DFT results

- Sc2Ir5Ga3 (R-3m), no spin: DFT (PBE) mass density 13.83 g/cc, cohesive energy per atom 5.98 eV/atom, DOS(EF) 0.15 per eV per atom
- RbAgBi2O4 (C2/m): DD-r2SCANH with spin-orbit coupling bandgap difference (lowest direct − fundamental, DD-r2SCANH) 0.11 eV
- InGaSTe, sheet, two layers, turned 180°, S over Ga: PBE+D3(BJ) lattice parameter along the a axis 3.988 Å, mean NN distance 2.600 Å, separation of the outermost nuclei along the surface normal 13.28 Å, centre-to-centre interlayer spacing 8.207 Å
- fluorite-type AuGa2, ε_biax = +3% in the (001) plane: DFT (PBE) DOS within ~0.2 eV of EF 0.320 states/eV per atom, average Fermi velocity 10.95 10⁵ m/s, direction-averaged ωp 7.701 eV, basal-plane Drude plasma energy ħω_p 7.968 eV, Drude plasma energy ħω_p along the c axis 7.138 eV, direction-averaged ρλ 10.17 10⁻¹⁶ Ω m²